Sr2CoScAsO3 in P4/nmm | r²SCAN | magnetic moment per formula unit: 0.58 μB